DFT results

Crystal & Functional & Interfacial energy σ [J/m^2] \\
\hline
YZn$_{12}$/AlP (001) contact & DFT-r2SCAN & 0.76 \\